DFT results

crystal, symmetry, functional, result
tetragonal CaPd4As3, P4/mmm, r2SCAN, "electrons per atom (filled shells, Pd 4d) 9.3; band centre from the Fermi level (filled shells, Pd 4d) -3.33 eV; electrons per atom (filled shells, As 4s) 1.6; band centre from the Fermi level (filled shells, As 4s) -11.90 eV; electrons per atom (filled shells, As 4p) 3.7; band centre from the Fermi level (filled shells, As 4p) -4.36 eV"
CaZr2Rh3, P4/mmm, r2SCAN, "electrons per atom (filled shells, Zr 4d) 2.9; band centre from the Fermi level (filled shells, Zr 4d) -3.14 eV; electrons per atom (filled shells, Rh 4d) 8.4; band centre from the Fermi level (filled shells, Rh 4d) -2.87 eV"